DFT results

crystal	space group	case	method	remark	E_bind (energy released on pairing) for (Li_{Zn}-W_{In})^•• from Li_{Zn}′ + W_{In}^••• [eV]
InGaZnO4	No. 10	Zn-site Li next to In-site W (Li_{Zn}–W_{In}), ordered alloy structure	PBE0	W_In(+3) may not be converged	1.04